Computed values

Task: estimate the r2SCAN+rVV10 result for Cs2NbSCl5 in I4mm.
Answer: unit cell volume 535.1 Å³ and number of atoms in the cell 18

Q: What does TM give for TaNbAs2Se2 in C2/c?
A: The unit cell volume is 444.4 Å³, the number of formula units Z is 4 and the volume per atom is 18.52 Å³.

Q: What does PET-MAD-S 1.6 (machine-learned potential) give for Zr3MoC4 in I4/mmm?
A: The unit cell volume (16 atoms) is 196.1 Å³.

Task: estimate the r2SCAN+rVV10 result for K4Sn3GeO6 in R3.
Answer: unit cell volume (hexagonal axes) 827.4 Å³ and number of formula units Z 3

Q: What does r2SCAN give for Ru4PtGa5 in P4/mmm?
A: The unit cell volume is 137.0 Å³ and the number of formula units Z is 1.

Task: estimate the PBE result for ordered Sn0.75Si0.25C in P-43m.
Answer: unit cell volume 117.6 Å³ and number of atoms in the cell 8

Q: What does PBEsol give for Ti4GaC2Se in P-6m2?
A: The unit cell volume is 105.7 Å³ and the number of atoms in the cell is 8.

Task: estimate the MACE-MPA-0 (machine-learned potential) result for Ca2Cr2O5 in P4/mmm (remark: not the ground state).
Answer: unit cell volume (9 atoms) 111.8 Å³ and volume per atom 12.42 Å³

Task: estimate the PET-OMat-S (machine-learned potential) result for Ni5Li in P4/mmm.
Answer: unit cell volume (6 atoms) 66.37 Å³ and volume per atom 11.06 Å³

Task: estimate the r2SCAN+rVV10 result for PbLaInTe3 in Imm2.
Answer: unit cell volume 422.9 Å³, number of atoms in the cell 12 and volume per atom 35.24 Å³

Task: estimate the r2SCAN result for Cu3Au-type Pd3Pb.
Answer: unit cell volume (4 atoms) 68.12 Å³

Task: estimate the r2SCAN result for Hf2Nb2C3 in C2/m.
Answer: unit cell volume (Z = 2) 187.4 Å³

Q: What does PBEsol give for rock-salt CoO in Fm-3m (remark: not the ground state)?
A: The unit cell volume is 72.94 Å³ and the number of formula units Z is 4.

Task: estimate the MACE-MPA-0 (machine-learned potential) result for CuSbSe2 in P3m1.
Answer: unit cell volume (4 atoms) 107.3 Å³

Q: What does r2SCAN+rVV10 give for CrNb3S6 in P6_322?
A: The unit cell volume is 348.6 Å³ and the number of formula units Z is 2.

Q: What does MACE-MPA-0 (machine-learned potential) give for monoclinic In2Ge2O7?
A: The unit cell volume (Z = 2) is 296.5 Å³.

Task: estimate the r2SCAN+rVV10 result for OsB in P-6m2.
Answer: unit cell volume 20.52 Å³ and number of formula units Z 1

Q: What does r2SCAN give for wendwilsonite (Ca2Mg(AsO4)2·2H2O)?
A: The unit cell volume is 400.9 Å³, the number of atoms in the cell is 38 and the volume per atom is 10.55 Å³.

Q: What does r2SCAN give for Zr6IrSb2 in P-62m?
A: The unit cell volume is 196.7 Å³ and the number of formula units Z is 1.

Task: estimate the r2SCAN+rVV10 result for AgO2 in Cmcm.
Answer: unit cell volume 137.9 Å³ and number of atoms in the cell 12

Q: What does SevenNet-l3i5 (machine-learned potential) give for Ba6Bi3IBr2 in C2/m?
A: The unit cell volume (Z = 2) is 1060 Å³.

Q: What does r2SCAN+rVV10 give for YAuTe2 in Cm?
A: The unit cell volume is 463.5 Å³ and the number of formula units Z is 4.

Q: What does PBEsol give for ordered Mg0.25Zn0.75Se in P-4m2?
A: The unit cell volume is 186.4 Å³ and the number of atoms in the cell is 8.

Task: estimate the r2SCAN result for Sr3Ni4Zn4 in I-43m.
Answer: unit cell volume (22 atoms) 425.9 Å³ and volume per atom 19.36 Å³